DFT results

formula  symmetry  method  unit cell volume [Å³]  number of atoms in the cell
Rb6Tl3As2P  C2  r²SCAN  945.5  24